* Sc2HfSe6 (P-31m): r²SCAN+rVV10, from the optical spectrum Drude plasma frequency 3.38 eV
* W3O8 (#55): r²SCAN, from the optical spectrum Drude plasma frequency 3.20 eV